Simulation summary

| Crystal | Space group | Case | Theory | CBM depth below vacuum [eV] |
|---|---|---|---|---|
| triclinic Ca2(Se2O5)(SeO3) | P-1 | (001) surface, terminated by O over SeO, from the bulk band edges | HSE06 | 2.32 |
| SrCa(O2)2 | C2 | (10-2) surface, ending in O over O and SrCa, from the bulk band edges | HSE06 | 0.59 |